First-principles data

crystal; symmetry; case; theory; result
gallium aluminum arsenide (GaAl₂As₃); P3m1; +2.4% biaxial strain in the (11-20) plane; GW (G0W0@PBEsol); calculated direct gap Eg,dir 1.457 eV
CaZn2O3; Immm; -; HSE06; "calculated direct gap Eg,dir 3.608 eV; hole conductivity effective mass (directional harmonic mean) 1.085 m_0; arithmetic mean of the Voigt and Reuss shear moduli 55.37 GPa; Hill Young's modulus EH 146.2 GPa; polycrystalline Poisson's ratio ν (Hill average) 0.320; longitudinal wave velocity of the polycrystalline aggregate 6.318 km s⁻¹"